Simulation summary

cubic VN(100) on tetragonal Ba2CaWO6(001) by r2SCAN+rVV10 with HSE06 band edges (remark: this method failed a lab check: a barrier's change between two metals on one substrate) → electron Schottky barrier 0.860 eV, hole Schottky barrier 3.38 eV
film of PtSn2 on 6H-SiC(000-1) by r2SCAN with HSE06 band edges (remark: this method failed its lab check) → electron Schottky barrier 1.27 eV, hole Schottky barrier 1.64 eV
I4/mmm In(110) on F-43m ZnS(110), fit 2 by r2SCAN+rVV10 with HSE06 band edges (remark: this method failed a lab check: a barrier's change between two metals on one substrate) → electron Schottky barrier 1.57 eV, hole Schottky barrier 1.83 eV; vs observed: In on ZnS: Schottky barrier for electrons = 1.5 eV (300 K, n-type)
hexagonal WN(10-12) on cubic Cu3TaSe4(100) by r2SCAN+rVV10 with HSE06 band edges (remark: this method failed a lab check: a barrier's change between two metals on one substrate) → electron Schottky barrier 1.34 eV, hole Schottky barrier 1.06 eV
Ta(111) contact to single-layer MoTe2 by r2SCAN+rVV10 with HSE06 band edges (remark: this method failed a lab check: a barrier's change between two contacts, against spectra) → electron Schottky barrier 0.652 eV, hole Schottky barrier 0.724 eV
hexagonal Ti(10-11) on cubic TiCoSb(110) by r2SCAN+rVV10 with HSE06 band edges (remark: this method failed a lab check: a barrier's change between two metals on one substrate) → electron Schottky barrier 0.43 eV, hole Schottky barrier 0.97 eV
film of HfC on GaN(000-1) by r2SCAN with HSE06 band edges (remark: this method failed its lab check) → electron Schottky barrier 2.45 eV, hole Schottky barrier 0.70 eV
cubic Cs(110) on hexagonal GaN(11-20) by r2SCAN+rVV10 with HSE06 band edges (remark: this method failed a lab check: a barrier's change between two metals on one substrate) → electron Schottky barrier 0.388 eV, hole Schottky barrier 2.81 eV; vs observed: Cs on GaN: Schottky barrier for electrons = 0.14 eV (n-type, Ga flux and anneal, I-V), Schottky barrier for holes = 3.2 eV (single crystal, (0001) face, photoemission spectroscopy)
monoclinic NbAs2(001) on cubic Ag3PO4(110) by r2SCAN+rVV10 with HSE06 band edges (remark: this method failed a lab check: a barrier's change between two metals on one substrate) → electron Schottky barrier 0.23 eV, hole Schottky barrier 1.53 eV
cubic YIr2(110) on orthorhombic GeS(001) by r2SCAN+rVV10 with HSE06 band edges (remark: this method failed a lab check: a barrier's change between two metals on one substrate) → electron Schottky barrier 0.970 eV, hole Schottky barrier 0.719 eV
cubic Co2MnSi(110) on cubic Cu3NbSe4(110) by r2SCAN+rVV10 with HSE06 band edges (remark: this method failed a lab check: a barrier's change between two metals on one substrate) → electron Schottky barrier 0.95 eV, hole Schottky barrier 1.20 eV
film of MoSi2 on BP(001) by r2SCAN with HSE06 band edges (remark: this method failed a lab check: a barrier's change between two contacts on one III–V crystal; this method failed a lab check: a barrier's change between two nitrides or other such compounds on Si or Ge) → electron Schottky barrier 1.53 eV, hole Schottky barrier 0.42 eV
hexagonal NbAu2(10-10) on trigonal Te(10-10) by r2SCAN+rVV10 with HSE06 band edges (remark: this method failed a lab check: a barrier's change between two metals on one substrate) → electron Schottky barrier 0.23 eV, hole Schottky barrier 0.18 eV
trigonal Ag2F(10-10) on cubic ZnGa2O4(100) by r2SCAN+rVV10 with HSE06 band edges (remark: this method failed a lab check: a barrier's change between two metals on one substrate) → electron Schottky barrier 2.04 eV, hole Schottky barrier 2.38 eV
film of Ta2B on GaN(0001) by r2SCAN with HSE06 band edges (remark: this method failed its lab check) → electron Schottky barrier -0.37 eV, hole Schottky barrier 3.52 eV
R-3m PdCoO2(01-12) on P42/mnm SnO2(110), fit 2 by r2SCAN+rVV10 with HSE06 band edges (remark: this method failed a lab check: a barrier's change between two metals on one substrate) → electron Schottky barrier -0.0517 eV, hole Schottky barrier 2.90 eV
film of Pt5Ga3 on 6H-SiC(0001) by r2SCAN with HSE06 band edges (remark: this method failed its lab check) → electron Schottky barrier 1.57 eV, hole Schottky barrier 1.34 eV
film of HfB2 on CdS(0001) by r2SCAN with HSE06 band edges (remark: this method failed a lab check: a barrier's change between two contacts on one III–V crystal; this method failed a lab check: a barrier's change between two nitrides or other such compounds on Si or Ge) → electron Schottky barrier 0.642 eV, hole Schottky barrier 1.52 eV
orthorhombic LaRh(001) on tetragonal SrZnF4(001) by r2SCAN+rVV10 with HSE06 band edges (remark: this method failed a lab check: a barrier's change between two metals on one substrate) → electron Schottky barrier 1.86 eV, hole Schottky barrier 5.79 eV
Ir(001) coating on corundum-type Al2O3(11−20) by r2SCAN+rVV10 with HSE06 band edges → electron Schottky barrier 3.77 eV
P21/m Pt6Si5(001) on F-43m CdS(110) by r2SCAN+rVV10 with HSE06 band edges (remark: this method failed a lab check: a barrier's change between two metals on one substrate) → electron Schottky barrier 0.456 eV, hole Schottky barrier 1.65 eV
film of Pt2Si on AlN(000-1) by r2SCAN with HSE06 band edges (remark: this method failed its lab check) → electron Schottky barrier 2.27 eV, hole Schottky barrier 3.33 eV
hexagonal Mg(10-10) on rhombohedral B(01-12) by r2SCAN+rVV10 with HSE06 band edges (remark: this method failed a lab check: a barrier's change between two metals on one substrate) → electron Schottky barrier 1.35 eV, hole Schottky barrier 0.701 eV
V on β-Ga2O3(001) by r2SCAN with HSE06 band edges (remark: this method failed its lab check) → electron Schottky barrier 0.01 eV, hole Schottky barrier 4.18 eV